Calculated properties

## rhombohedral Sc₆MgZnN₂ (R32)
DFT-PBEsol results
unit cell volume (hexagonal axes): 513.5 Å³
number of formula units Z: 3

## trigonal In₃GaP₄ (P3m1)
PET-OMat-S (machine-learned potential) results
unit cell volume: 200.5 Å³
number of formula units Z: 1

## orthorhombic Ca₅Rh₂Au₂ (Cmce)
DFT-r2SCAN results
unit cell volume: 889.2 Å³
number of atoms in the cell: 36

## monoclinic NaLu₂RuO₆ (P2₁/c)
DFT-r2SCAN results
unit cell volume: 236.4 Å³
number of formula units Z: 2

## orthorhombic SnSi₃O₈ (Cmmm)
DFT-PBE results
unit cell volume: 218.4 Å³
number of formula units Z: 2
volume per atom: 9.101 Å³

## tetragonal CdZr(AsO₄)₂ (I4̄m2)
DFT-HSE06 results
unit cell volume (24 atoms): 293.3 Å³
volume per atom: 12.22 Å³

## Cd4Al6O12S (I-43m)
DFT-PBE results
unit cell volume (46 atoms): 715.2 Å³

## Au2In2Sb (P3m1)
BEEF-vdW results
unit cell volume (5 atoms): 132.2 Å³

## monoclinic MgGe₂VO₆ (P2₁/c)
r2SCAN+U results
unit cell volume (Z = 4): 462.8 Å³
volume per atom: 11.57 Å³

## MgGe2 (R-3m)
DFT-HSE06 results
unit cell volume (hexagonal axes, 9 atoms): 188.0 Å³
volume per atom: 20.89 Å³

## Cs4SSe (R-3m)
DFT-r2SCAN results
unit cell volume (hexagonal axes): 860.6 Å³
number of atoms in the cell: 18

## monoclinic PtWO₄ (P2/c)
revPBE results
unit cell volume: 149.5 Å³
number of atoms in the cell: 12
volume per atom: 12.46 Å³

## TiIr (Pmma)
MACE-MPA-0 (machine-learned potential) results
unit cell volume: 179.8 Å³
number of atoms in the cell: 12
volume per atom: 14.98 Å³

## trigonal Co₃NiCu₈ (P3̄m1)
DFT-r2SCAN results
unit cell volume: 135.1 Å³
number of atoms in the cell: 12

## orthorhombic NbNiB (Cmcm)
DFT-r2SCAN results
unit cell volume (Z = 4): 133.1 Å³
volume per atom: 11.09 Å³

## rhombohedral Cd₃HgSTe₃ (R3m)
DFT-PBEsol results
unit cell volume (hexagonal axes, 24 atoms): 603.5 Å³

## rhombohedral InAlBi₂ (R3̄m)
DFT-r2SCAN results
unit cell volume (hexagonal axes): 341.4 Å³
number of formula units Z: 3

## SnGeBi2Sb2Te8 (C2/m)
PET-MAD-S 1.6 (machine-learned potential) results
unit cell volume: 886.0 Å³
number of atoms in the cell: 28

## Ti2Co2In (P4/mbm)
DFT-r2SCAN results
unit cell volume: 147.1 Å³
number of atoms in the cell: 10

## tetragonal Sr₄ZnO₅ (I4)
DFT-HSE06 results
unit cell volume (20 atoms): 316.7 Å³

## tetragonal Sr₃CdIn₂ (P4/mmm)
DFT-HSE06 results
unit cell volume (6 atoms): 202.9 Å³

## tetragonal ZrTiNbSb (I4/mmm)
SevenNet-l3i5 (machine-learned potential) results
unit cell volume (Z = 4): 321.4 Å³

## tetragonal La₂MnHfO₆ (P4/mmm)
MACE-MPA-0 (machine-learned potential) results
unit cell volume: 135.5 Å³
number of formula units Z: 1

## tetragonal Nb₃TcSi₈ (I4/mmm)
DFT-r2SCAN results
unit cell volume: 338.4 Å³
number of atoms in the cell: 24